Calculated properties

At the r2SCAN meta-GGA level, Ag₃ZnO₂ [Pmm2, No. 25] shows a cell volume of 349.7 Å³, a number of formula units Z of 4 and a volume per atom of 14.57 Å³.